Simulation summary

Crystal	Space group	Method	Result
HoCuSnCl6	R-3	r2SCAN	cell volume (hexagonal axes, Z = 6) 1581 Å³
BaAlSn	P6_3/mmc	r2SCAN	cell volume 391.2 Å³; number of formula units Z 4
YMnInTe3	Pnma	r2SCAN+rVV10	cell volume 754.3 Å³; number of atoms in the cell 24
KYTi2O6	Amm2	MACE-MPA-0+D3(BJ) (machine-learned potential)	cell volume (20 atoms) 235.9 Å³
tetragonal WO3	P4/ncc	PBEsol	cell volume (16 atoms) 217.7 Å³
buckhornite (Pb2BiAuTe2S3)	-	r2SCAN+rVV10	cell volume (18 atoms) 476.6 Å³
UNi5	F-43m	r2SCAN	cell volume 301.4 Å³; number of formula units Z 4
1T-SnS2	-	LDA	cell volume 64.23 Å³; number of formula units Z 1